Calculated properties

tetragonal La₂NiIr₄Ge₃ in P4̄m2
functional: r²SCAN
resistivity times mean free path along worst axis: 137 ×10⁻¹⁶ Ω m²

monoclinic Ba₃Au₄As₄ in C2/m
functional: r²SCAN+rVV10
resistivity times mean free path along worst axis: 97.8 ×10⁻¹⁶ Ω m²

triclinic Fe₄Ni₅Rh₂ in P1̄
functional: r²SCAN
resistivity times mean free path along worst axis: 13.6 ×10⁻¹⁶ Ω m²
spin polarisation of current: 72 %

tetragonal ZrTiCu in P4/mmm
functional: r²SCAN
resistivity times mean free path along worst axis: 38.9 ×10⁻¹⁶ Ω m²

TiTa5W2 in I4/mmm
functional: r²SCAN
resistivity times mean free path along worst axis: 10.2 ×10⁻¹⁶ Ω m²

orthorhombic CoRhP in Pnma
functional: r²SCAN
resistivity times mean free path along worst axis: 21.4 ×10⁻¹⁶ Ω m²
spin polarisation of current: 33 %

tetragonal Cu₄AuZn₅ in P4/mmm
functional: r²SCAN
resistivity times mean free path along worst axis: 10.7 ×10⁻¹⁶ Ω m²

rhombohedral YPd₂Ga in R3̄m
functional: r²SCAN
resistivity times mean free path along worst axis: 17.0 ×10⁻¹⁶ Ω m²

rhombohedral Cu₃Cr₄S₈ in R3m
functional: r²SCAN
resistivity times mean free path along worst axis: 69.6 ×10⁻¹⁶ Ω m²
spin polarisation of current: 89 %

monoclinic Sc₂Mo₃Si₄ in P2₁/c
functional: r²SCAN
resistivity times mean free path along worst axis: 65.4 ×10⁻¹⁶ Ω m²

monoclinic Ca₂Cu₂Si in C2/c
functional: r²SCAN
resistivity times mean free path along worst axis: 79.3 ×10⁻¹⁶ Ω m²

tetragonal Ti₄PdIn₅ in P4/mmm
functional: r²SCAN
resistivity times mean free path along worst axis: 40.5 ×10⁻¹⁶ Ω m²

orthorhombic Ba₃Sn₂Ge₂ in Immm
functional: r²SCAN
resistivity times mean free path along worst axis: 83.4 ×10⁻¹⁶ Ω m²

monoclinic TaNb₃N in P2/m
functional: r²SCAN
resistivity times mean free path along worst axis: 16.4 ×10⁻¹⁶ Ω m²

tetragonal ZrSnSb in P4/nmm
functional: r²SCAN
resistivity times mean free path along worst axis: 66.4 ×10⁻¹⁶ Ω m²

monoclinic Sr₅RhAg in P2₁/m
functional: r²SCAN
resistivity times mean free path along worst axis: 65.4 ×10⁻¹⁶ Ω m²

ScZr3Mo8 in R3m
functional: r²SCAN
resistivity times mean free path along worst axis: 14.9 ×10⁻¹⁶ Ω m²

ScCu3Ga2 in P63/mmc
functional: r²SCAN
resistivity times mean free path along worst axis: 41.0 ×10⁻¹⁶ Ω m²

MgPd5Ga in P4/mmm
functional: r²SCAN
resistivity times mean free path along worst axis: 14.1 ×10⁻¹⁶ Ω m²

Ca2AuGe2Si in Fmmm
functional: r²SCAN
resistivity times mean free path along worst axis: 102 ×10⁻¹⁶ Ω m²

hexagonal La₇Ni₅In₆Ge₃ in P6̄
functional: r²SCAN
resistivity times mean free path along worst axis: 83.1 ×10⁻¹⁶ Ω m²

monoclinic Sr₆Pd₃Pt in P2₁/m
functional: r²SCAN
resistivity times mean free path along worst axis: 78.4 ×10⁻¹⁶ Ω m²

monoclinic Ag₂AuTe₂ in C2/m
functional: r²SCAN+rVV10
resistivity times mean free path along worst axis: 170 ×10⁻¹⁶ Ω m²

monoclinic Ba₂AgIn₃ in Cm
functional: r²SCAN
resistivity times mean free path along worst axis: 44.5 ×10⁻¹⁶ Ω m²
spin polarisation of current: 10 %

Au5Zn7 in C2/m
functional: r²SCAN
resistivity times mean free path along worst axis: 19.6 ×10⁻¹⁶ Ω m²

tetragonal MgTi₂ in I4/mmm
functional: r²SCAN
resistivity times mean free path along worst axis: 64.7 ×10⁻¹⁶ Ω m²

trigonal Ni₃Zn₂Ge in P3̄m1
functional: r²SCAN
resistivity times mean free path along worst axis: 8.17 ×10⁻¹⁶ Ω m²

orthorhombic Ta₂NiB₃ in Fmmm
functional: r²SCAN
resistivity times mean free path along worst axis: 28.9 ×10⁻¹⁶ Ω m²

orthorhombic La₃Rh₃Sn in Cmcm
functional: r²SCAN
resistivity times mean free path along worst axis: 29.3 ×10⁻¹⁶ Ω m²

rhombohedral BaLa₂Rh₉ in R3̄m
functional: r²SCAN
resistivity times mean free path along worst axis: 16.0 ×10⁻¹⁶ Ω m²

HoFeGe2 in P21/m
functional: r²SCAN
resistivity times mean free path along worst axis: 47.8 ×10⁻¹⁶ Ω m²

rhombohedral ScMg₂Zn₉ in R3̄m
functional: r²SCAN
resistivity times mean free path along worst axis: 17.5 ×10⁻¹⁶ Ω m²